1. Al2GaInSb4 [#8]: PET-MAD-S 1.6 (machine-learned potential) cell volume 490.0 Å³, number of formula units Z 2
2. CsCl-type TlBr [#221]: r²SCAN cell volume (2 atoms) 63.64 Å³
3. LaZnAl2Ge [I4mm]: GGA-PBEsol cell volume (Z = 2) 195.5 Å³
4. Fe2Mn4As3 [#38]: GGA-PBE cell volume 235.3 Å³, number of atoms in the cell 18